crystal & symmetry & functional & ε_2 at 0.5 eV excluding the intraband (Drude) term & ε_2 at 0.75 eV excluding the intraband (Drude) term & ε_2 at 1 eV excluding the intraband (Drude) term & ε_2 at 1.25 eV excluding the intraband (Drude) term & ε_2 at 1.5 eV excluding the intraband (Drude) term & ε_2 at 2 eV excluding the intraband (Drude) term \\
\hline
Y2Cu3Au & Imm2 & r2SCAN & 138 & 68 & 31 & 18 & 20 & 12 \\